[r2SCAN+rVV10] Cu2Be13Te14(010) surface (P222_1, #17) (remark: may be polar): surface energy per unit area = 1.1 J/m2
[r²SCAN] Sc5Se4 (I4/m, #87): atomic volume = 23 Å³ per atom
[PBEsol] RuCu2Pt2Pd4 (Imm2, #44): electronic DOS in a window of about ±0.2 eV centered on the Fermi energy = 1.125 states/eV per atom, spin polarisation near the Fermi level = -0.38 %, highest spin moment of any atom = 1.365 Bohr magnetons
[B3LYP] hexagonal cadmium sulfide: computed lowest direct bandgap = 2.28 eV [experiment: band gap 2.42 eV (wurtzite, at Γ)]